C19H20O in Cmc21, H vacancy, site 8b at 0.09 0.03 0.13 / r2SCAN+rVV10 with HSE06 band edges / (+1/0) donor level above the valence band: 1.07 eV / (+1/0) donor level below the conduction band: 3.31 eV / (0/−1) acceptor level above the valence band: 3.64 eV / (0/−1) acceptor level below the conduction band: 0.74 eV
Cd3HgCl8 in R-3m, point defect Li_{Cd} / DD-RSH-CAM (remark: further charges may be stable) / (+1/−1) transition level above the valence band: 1.43 eV / (+1/−1) transition level below the conduction band: 3.99 eV
Ti4ZrPb5O15 in Cmm2, point defect N_{O}, 8f site, fractional coordinates 0.25, 0.35, 0.35 / r2SCAN with HSE06 band edges / (+3/+2) triple donor level above the valence band: 0.34 eV / (+3/+2) triple donor level below the conduction band: 2.87 eV
CaSc2S4 in Pnma, interstitial Sc / r2SCAN with HSE06 band edges (remark: further charges may be stable) / (+3/+2) triple donor level above the valence band: 1.53 eV / (+3/+2) triple donor level below the conduction band: 0.74 eV / (+2/+1) double donor level above the valence band: 1.87 eV / (+2/+1) double donor level below the conduction band: 0.40 eV
InZn2AgS4 in I-42m, point defect V_{Ag} / DFT-HSE06 / (0/−1) acceptor level above the valence band: 0.12 eV / (0/−1) acceptor level below the conduction band: 2.06 eV
BaB2Se4 in Cccm, point defect F_{Se}, at fractional coordinates (0.25, 0.89, 0), position 8l / DFT-HSE06 / (+1/0) donor level above the valence band: 2.09 eV / (+1/0) donor level below the conduction band: 0.45 eV
zircon-type ZrSiO4, point defect V_{O} / DFT-HSE06 / (+2/0) transition level above the valence band: 3.37 eV / (+2/0) transition level below the conduction band: 3.08 eV / (0/−1) acceptor level above the valence band: 5.88 eV / (0/−1) acceptor level below the conduction band: 0.57 eV / (−1/−2) double acceptor level above the valence band: 5.96 eV / (−1/−2) double acceptor level below the conduction band: 0.49 eV
NbLiO2 in R3m, point defect V_{O}, site 3a: 0 0 0.59 / DFT-HSE06 / (0/−1) acceptor level above the valence band: 1.77 eV / (0/−1) acceptor level below the conduction band: 0.68 eV / (−1/−2) double acceptor level above the valence band: 2.31 eV / (−1/−2) double acceptor level below the conduction band: 0.14 eV
AlCdCuTe3 in Cm, point defect V_{Cu} / r2SCAN+rVV10 with HSE06 band edges / (0/−1) acceptor level above the valence band: 0.04 eV / (0/−1) acceptor level below the conduction band: 1.47 eV
Ba2CaBi2 in Cmc21, La on Ca's site / DFT-HSE06 / (+1/0) donor level above the valence band: 1.34 eV / (+1/0) donor level below the conduction band: 0.02 eV
ZnCu2SiTeS3 in Cm, point defect V_{Si} / r2SCAN with HSE06 band edges (remark: further charges may be stable) / (+2/+1) double donor level above the valence band: 0.27 eV / (+2/+1) double donor level below the conduction band: 1.57 eV
CuTiPSe5 in P-1, interstitial Ti / DFT-HSE06 / (+3/+2) triple donor level above the valence band: 0.13 eV / (+3/+2) triple donor level below the conduction band: 0.81 eV
GaLaSr2O5 in Fmmm, point defect V_{O}, on the 8e position, fractional coordinates 0.25, 0.25, 0 / r2SCAN with HSE06 band edges (remark: further charges may be stable) / (+2/+1) double donor level above the valence band: 3.43 eV / (+2/+1) double donor level below the conduction band: 1.56 eV / (+1/0) donor level above the valence band: 4.33 eV / (+1/0) donor level below the conduction band: 0.66 eV
ZnSO4 in Pnma, O vacancy, site 8d at 0.12 0.07 0.33 / DFT-HSE06 (remark: further charges may be stable; By its imaginary polar vibration the perfect crystal would distort at 0 K, and these numbers are for the undistorted form) / (+2/0) transition level above the valence band: 2.19 eV / (+2/0) transition level below the conduction band: 4.04 eV
tetragonal MoZnSr2O6, point defect La_{Sr} / DFT-HSE06 (remark: further charges may be stable) / (+1/0) donor level above the valence band: 3.22 eV / (+1/0) donor level below the conduction band: 0.42 eV
BiCuPtS3 in P212121, Cu vacancy / DD-RSH-CAM / (0/−1) acceptor level above the valence band: 0.01 eV / (0/−1) acceptor level below the conduction band: 1.33 eV